CaB2Se6 (Cmce, orthorhombic)
functional: HSE
calculated energy gap: 2.24 eV

Mn3Al5 (P4/mmm, tetragonal)
functional: r²SCAN
calculated energy gap: 0.00 eV